When the (111) SmCu₄Ag surface (#216) (slab: large) is calculated with RPBE, the energy of adsorption of H₂O (GGA-RPBE) is -0.63 eV, the energy of adsorption of NH₃ (GGA-RPBE) is -0.67 eV and the ΔE_H₂O* − ΔE_NH₃* calculated with RPBE is 0.04 eV.